Crystal & Space group & Theory & Result \\
\hline
ZnBeS2 & Cm & r²SCAN & C$_{11}$ 172 GPa; C$_{12}$ 37.8 GPa; C$_{13}$ 52.2 GPa; C$_{22}$ 157 GPa; C$_{23}$ 59.6 GPa; C$_{33}$ 156 GPa \\
WMo3S8 & P-6m2 & r2SCAN+rVV10 and r2SCAN & C$_{11}$ 239 GPa; C$_{12}$ 60.7 GPa; C$_{13}$ 10.3 GPa; C$_{33}$ 48.8 GPa; C$_{44}$ 15.6 GPa \\
V$_{2}$(PO$_{4}$)(P$_{2}$O$_{7}$) & P$\bar{1}$ & r2SCAN+U & C$_{45}$ -8.2 GPa; C$_{46}$ -0.3 GPa; C$_{56}$ -3.2 GPa \\
MgMo$_{2}$O$_{2}$(PO$_{4}$)$_{2}$ & P1 & r2SCAN+U & C$_{44}$ 67.1 GPa; C$_{55}$ 57.0 GPa; C$_{66}$ 38.6 GPa; C$_{14}$ 23.3 GPa; C$_{15}$ -0.4 GPa; C$_{16}$ -8.2 GPa \\
La$_{6}$AlSe$_{5}$ & C2/m & r2SCAN+rVV10 & C$_{11}$ 113 GPa; C$_{12}$ 35.9 GPa; C$_{13}$ 53.1 GPa; C$_{22}$ 113 GPa; C$_{23}$ 53.4 GPa; C$_{33}$ 94.1 GPa \\
Li$_{4}$ScOsO$_{6}$ & C2 & r²SCAN & C$_{46}$ -23.5 GPa \\
K$_{2}$Zn$_{3}$O$_{4}$ & C2/c & r²SCAN & C$_{44}$ 36.4 GPa; C$_{55}$ 23.7 GPa; C$_{66}$ 31.3 GPa; C$_{15}$ -2.2 GPa; C$_{25}$ -2.6 GPa; C$_{35}$ -2.5 GPa \\
lithium metaperiodate & P2$_{1}$/c & r²SCAN & C$_{46}$ 2.1 GPa \\